Task: estimate the vdW-DF3-opt2 result for 2H-molybdenum diselenide (P63/mmc, #194).
Answer: density 6.82 g/cm³ and energy above competing phases 7 meV/atom
As measured, it has a density of 6.9806 g/cm³ (hexagonal, single crystal).

Task: estimate the r²SCAN+rVV10 result for KC7Bi3 (P6/m, #175).
Answer: density 5.99 g/cm³, cohesive energy 5.73 eV/atom and states at Fermi level 0.24 per eV per atom

Q: What does DFT (PBEsol) give for In3Ba2Ge (R-3m, #166)?
A: The density is 6.803 g/cm³, the mean distance to the nearest neighbour is 3.248 Å, the lattice constant a is 6.117 Å, the lattice constant c is 15.63 Å and the mean distance from the In site to its 6 nearest neighbours is 3.088 Å.

Q: What does r²SCAN+D4 give for MoBrCl3 (C2/m, #12)?
A: The density is 3.79 g/cm³ and the energy above competing phases is 18 meV/atom.